Within HSEsol, orthorhombic Sc₂SbSe in Pmmn, orthorhombic is found to have a calculated energy gap of 0.00 eV.
MgPd3Au2 in P-3m1 was studied in HSE, where its calculated energy gap equals 0.00 eV.
Within r²SCAN, monoclinic Ti₄V₂Al₃C₃ in C2/c, monoclinic is found to have a calculated energy gap of 0.00 eV.
tetragonal ordered Mg₀.₅Zn₀.₅SiAs₂ in I4̄, tetragonal was studied in HSE, where its calculated energy gap equals 1.81 eV.